| crystal | symmetry | theory | interband ε2 (0.5 eV) | interband ε2 (0.75 eV) | interband ε2 (1 eV) | interband ε2 (1.25 eV) | interband ε2 (1.5 eV) | interband ε2 (2 eV) |
|---|---|---|---|---|---|---|---|---|
| ZrCoGe | P4/nmm | DFT-r2SCAN | 29 | 34 | 29 | 24 | 22 | 18 |